Compound & Space group & Method & Remark & Result \\
\hline
cubic Nb$_{6}$CrGa & Pm$\bar{3}$, #200 & r2SCAN meta-GGA & - & T$_{MF}$ 928 K; Θ$_{CW}$ 928 K; magnon bandwidth 275 meV \\
hexagonal CsVCl$_{3}$ (cesium vanadium trichloride) & P6$_{3}$/mmc, #194 & r2SCAN+U+rVV10 & - & T$_{MF}$ 507 K; Θ$_{CW}$ -540 K; magnon bandwidth 85 meV; highest magnon speed 38 km/s \\
orthorhombic TiVS$_{2}$ & Pmma, #51 & r2SCAN meta-GGA & - & T$_{MF}$ 805 K; magnon bandwidth 358 meV; highest magnon speed 130 km/s \\
RbK2CeF8 & I-4m2 & r2SCAN meta-GGA & - & T$_{MF}$ 126 K; Θ$_{CW}$ 126 K; magnon bandwidth 1130 meV \\
orthorhombic CuGa$_{2}$O(SeO$_{3}$)$_{3}$ & Pmna, #53 & r2SCAN+U & - & T$_{MF}$ 8.3 K; Θ$_{CW}$ 8.3 K; magnon bandwidth 8.6 meV \\
monoclinic CsKFe$_{2}$S$_{4}$ & C2, #5 & r2SCAN meta-GGA & - & T$_{MF}$ 1980 K; Θ$_{CW}$ -2280 K; magnon bandwidth 233 meV \\
SrMnN2 & P21/c & r2SCAN meta-GGA & - & T$_{MF}$ 999 K; magnon bandwidth 345 meV; highest magnon speed 41 km/s \\
orthorhombic Sc$_{3}$P & Cmcm, #63 & r2SCAN meta-GGA & - & T$_{MF}$ 310 K; Θ$_{CW}$ 181 K; magnon bandwidth 384 meV \\
monoclinic Cu$_{2}$(SeO$_{3}$)$_{2}$·H$_{2}$O & P2$_{1}$/c, #14 & r2SCAN+U & Some of its fitted couplings may be false, so none of these values can be relied on & T$_{MF}$ 16 K; Θ$_{CW}$ -3.4 K \\
rhombohedral MnCo$_{2}$NiGa$_{4}$ & R$\bar{3}$m, #166 & r2SCAN meta-GGA & - & T$_{MF}$ 845 K; Θ$_{CW}$ 622 K \\
Sr3V(BO3)3 & R-3 & r2SCAN+U & - & T$_{MF}$ 6.4 K; Θ$_{CW}$ 6.4 K; magnon bandwidth 3.3 meV; quadratic spin-wave dispersion coefficient 0.72 meV Å²; exchange stiffness constant A$_{ex}$ 0.00 pJ/m \\
rhombohedral AlRhO$_{2}$ & R$\bar{3}$m, #166 & r2SCAN meta-GGA & - & T$_{MF}$ 120 K; Θ$_{CW}$ 120 K; magnon bandwidth 269 meV \\
monoclinic KBaRhO$_{3}$ & C2/m, #12 & r2SCAN meta-GGA & - & T$_{MF}$ 59 K; Θ$_{CW}$ -105 K; magnon bandwidth 15 meV; highest magnon speed 7.3 km/s \\
orthorhombic V$_{2}$Ga & Cmcm, #63 & r2SCAN meta-GGA & The state that began with all its spins parallel has lost its moments, and lies 6.0 meV per spin above this order in r2SCAN, which is far less than parallel spins do in the model. So its spins don't follow the model, and none of these values can be relied on & T$_{MF}$ 447 K; Θ$_{CW}$ -681 K; magnon bandwidth 327 meV \\
triclinic MnAlW$_{2}$O$_{8}$ & P$\bar{1}$, #2 & r2SCAN meta-GGA & - & T$_{MF}$ 291 K; Θ$_{CW}$ -73 K; magnon bandwidth 270 meV; highest magnon speed 7.9 km/s \\
trigonal MgNbTeO$_{6}$ & P$\bar{3}$1c, #163 & r2SCAN meta-GGA & - & T$_{MF}$ 258 K; Θ$_{CW}$ 151 K \\
monoclinic NbV$_{2}$Al$_{2}$ & C2/m, #12 & r2SCAN meta-GGA & The state that began with all its spins parallel has lost its moments, and lies 3.5 meV per spin above this order in r2SCAN, which is far less than parallel spins do in the model. So its spins don't follow the model, and none of these values can be relied on & T$_{MF}$ 184 K; Θ$_{CW}$ -299 K; magnon bandwidth 227 meV \\
cubic MgNi$_{4}$Cu & F$\bar{4}$3m, #216 & r2SCAN meta-GGA & - & T$_{MF}$ 250 K; Θ$_{CW}$ 249 K \\
Sr3CuPtO6 & C2/c & r2SCAN meta-GGA & - & T$_{MF}$ 27 K; Θ$_{CW}$ -26 K \\
orthorhombic La$_{3}$GeSi & Pmmn, #59 & r2SCAN meta-GGA & - & T$_{MF}$ 114 K; Θ$_{CW}$ 103 K \\
Ca2ZrVO6 & C2/m & r2SCAN+U & - & T$_{MF}$ 27 K; Θ$_{CW}$ -25 K \\
triclinic C$_{24}$H$_{24}$CoN$_{6}$O$_{4}$ & P$\bar{1}$, #2 & r2SCAN+rVV10 & - & T$_{MF}$ 19 K; Θ$_{CW}$ 19 K; magnon bandwidth 6.6 meV \\
tetragonal RhPt$_{3}$Cu$_{2}$ & P4/mmm, #123 & r2SCAN meta-GGA & - & T$_{MF}$ 505 K; Θ$_{CW}$ 455 K; magnon bandwidth 705 meV \\